DFT results

Task: estimate the PBEsol result for FePtNi [#38].
Answer: cell volume V 148.9 Å³, number of formula units Z 4 and volume per atom 12.41 Å³

Q: What does SevenNet-l3i5 (machine-learned potential) give for rutile-type ZrO2 [#136]?
A: The volume of the unit cell is 79.99 Å³ and the number of atoms in the cell is 6.

Q: What does HSE06 give for Mg3CdTe4 [#215]?
A: The unit-cell volume is 273.1 Å³ and the number of formula units Z is 1.

Q: What does PBEsol give for Cd2Hg3STe4 [Cm]?
A: The unit cell volume is 646.1 Å³ and the number of atoms in the cell is 20.

Q: What does PBEsol give for Ba3SrAu4Sn2 [#5]?
A: The cell volume is 569.7 Å³ and the number of atoms in the cell is 20.

Task: estimate the r2SCAN result for Zn(OH)2 [#36].
Answer: volume of the unit cell 168.4 Å³ and number of atoms in the cell 20

Q: What does PBE give for ordered Si0.5Ge0.5 [#51]?
A: The conventional cell volume (4 atoms) is 88.47 Å³.

Task: estimate the BEEF-vdW result for BiRuO3 [#221].
Answer: unit cell volume 64.30 Å³ and number of formula units Z 1

Task: estimate the r²SCAN+SOC result for AgMgRhH6 [#216].
Answer: volume of the conventional unit cell 308.0 Å³ and number of atoms in the cell 36

Task: estimate the SevenNet-0+D3(BJ) (machine-learned potential) result for BiNbO4 [#13].
Answer: cell volume 161.3 Å³ and number of formula units Z 2

Q: What does PBEsol give for YScInN3 [#44]?
A: The volume of the conventional unit cell (12 atoms) is 152.6 Å³ and the volume per atom is 12.72 Å³.

Q: What does r2SCAN give for antiperovskite Ca3GeN?
A: The unit cell volume (5 atoms) is 110.1 Å³.

Task: estimate the PET-OMat-S (machine-learned potential) result for TiVO4 [#119].
Answer: unit cell volume (12 atoms) 139.3 Å³

Task: estimate the PBEsol result for Sr2SnTiO6 [#225].
Answer: conventional cell volume (Z = 4) 504.5 Å³ and volume per atom 12.61 Å³

Task: estimate the r²SCAN+rVV10 result for ZrVSbO7 [#2].
Answer: unit cell volume 430.0 Å³ and number of formula units Z 4

Q: What does r2SCAN give for V2CN [P-6m2]?
A: The unit cell volume (4 atoms) is 40.72 Å³ and the volume per atom is 10.18 Å³.

Q: What does PBE+D3(BJ) give for ZrSSe [#187]?
A: The unit cell volume is 136.6 Å³, the number of formula units Z is 2 and the volume per atom is 22.76 Å³.

Task: estimate the PW91 result for cubic perovskite CsCaF3 [Pm-3m].
Answer: unit cell volume 95.14 Å³, number of formula units Z 1 and volume per atom 19.03 Å³

Q: What does PBEsol give for MgHfPd2 [#65]?
A: The unit cell volume (Z = 2) is 137.0 Å³.

Q: What does r²SCAN+rVV10 give for half-Heusler YNiBi?
A: The volume of the unit cell (12 atoms) is 264.7 Å³ and the volume per atom is 22.06 Å³.

Task: estimate the r2SCAN result for Ca2NdMn6Si6 [#139].
Answer: unit cell volume (30 atoms) 528.9 Å³

Task: estimate the PBEsol result for GaScN2 [#115].
Answer: cell volume 51.14 Å³ and number of formula units Z 1

Q: What does r2SCAN give for CaIrO3 [Pbam]?
A: The unit cell volume (20 atoms) is 231.2 Å³ and the volume per atom is 11.56 Å³.

Task: estimate the PBEsol result for WC-type VN.
Answer: cell volume V 16.68 Å³, number of formula units Z 1 and volume per atom 8.338 Å³

Task: estimate the PBE+D3(BJ) result for In2GaP2As [#156].
Answer: unit cell volume (Z = 2) 299.4 Å³

Q: What does r²SCAN+rVV10 give for ordered CdTe0.75S0.25 [#156]?
A: The conventional cell volume is 256.6 Å³, the number of atoms in the cell is 8 and the volume per atom is 32.08 Å³.

Q: What does PBEsol give for KMgAs [P4/nmm]?
A: The unit cell volume is 158.5 Å³ and the number of formula units Z is 2.

Q: What does PBE+D3(BJ) give for WReS4 [Cm]?
A: The volume of the unit cell is 205.6 Å³ and the number of atoms in the cell is 12.

Task: estimate the r²SCAN+rVV10 result for Li4Ni3Mn3O10 [P-1].
Answer: unit cell volume 174.8 Å³ and number of formula units Z 1

Q: What does r2SCAN give for RbCaIrH6 [P63mc]?
A: The unit cell volume is 250.2 Å³, the number of atoms in the cell is 18 and the volume per atom is 13.90 Å³.

Q: What does PET-OMAD-S (machine-learned potential) give for KHgSb [#186]?
A: The cell volume V (6 atoms) is 229.3 Å³.

Task: estimate the MS2 result for chalcopyrite CdSnP2.
Answer: unit-cell volume (Z = 4) 411.0 Å³